DFT results

According to r2SCAN, the (1 1 0) face of orthorhombic Ga2GeO5 (#58) (outermost layer 2 O, subsurface half a plane of Ga2Ge2O2 and O, from the bulk band edges) has a surface electron affinity χ of 6.0 eV.
According to HSE06, the (0 1 0) face of orthorhombic Mg2CdS3 (#43) (outermost layer MgCdS2, subsurface S, from the bulk band edges) has a surface electron affinity χ of 3.5 eV.